HfAgIn (space group Pmmn, No. 59) by r2SCAN => energy above hull 42 meV/atom, cohesive energy 4.01 eV/atom, states at Fermi level 0.60 per eV per atom, unenhanced Sommerfeld coefficient 4.23 mJ/(mol K²), density 10.87 g/cm³, formation energy with spin-orbit coupling -0.131 eV/atom
V₃W₂O₁₂ (space group Pbcn, No. 60) by r2SCAN+U => energy above hull 85 meV/atom, states at Fermi level 0.15 per eV per atom, unenhanced Sommerfeld coefficient 5.9 mJ/(mol K²), density 4.36 g/cm³, states at Fermi level with spin-orbit coupling 0.15 per eV per atom
Sr₅Ga₆O₁₄ (space group P2₁/c, No. 14) by r2SCAN => isochoric heat capacity (50 K) 100 J/(mol K), isochoric heat capacity (100 K) 240 J/(mol K), isochoric heat capacity (200 K) 405 J/(mol K), isochoric heat capacity (298 K) 492 J/(mol K), isochoric heat capacity (600 K) 582 J/(mol K), isochoric heat capacity (1000 K) 608 J/(mol K)
BaGdCuTe₃ (space group Cmcm, No. 63) by r2SCAN+rVV10 => isochoric heat capacity (50 K) 82.2 J/(mol K), isochoric heat capacity (100 K) 125.4 J/(mol K), isochoric heat capacity (200 K) 142.8 J/(mol K), isochoric heat capacity (298 K) 146.4 J/(mol K), isochoric heat capacity (600 K) 148.8 J/(mol K), isochoric heat capacity (1000 K) 149.4 J/(mol K)